Calculated properties

## hexagonal Zr₆CuAs₂ (P-62m)
HSE06 results
calculated band gap: 0.00 eV

## Pnma NdScO3(001) on I-42d CuInSe2(110)
r²SCAN+rVV10 with HSE06 band edges results
remark: 4f levels left out
valence offset (film less substrate): -2.07 eV
conduction offset (film less substrate): 3.31 eV